Computed values

SrRhHgGa2 [P4/mmm, tetragonal] by vdW-DF3-opt2 → volume of the conventional unit cell (5 atoms) 119.1 Å³, volume per atom 23.83 Å³